At the r2SCAN level, Ag3GeSe2S2 (C2) shows an interband ε2 (0.5 eV) of 18, an interband ε2 (0.75 eV) of 10, an interband ε2 (1 eV) of 5.5, an interband ε2 (1.25 eV) of 2.6, an interband ε2 (1.5 eV) of 1.2 and an interband ε2 (2 eV) of 0.94.
At the r2SCAN level, Mn3Rh4Sn (I4/mmm) shows a log moment slope with log volume of 0.37 and a hydrostatic bulk modulus of 177 GPa.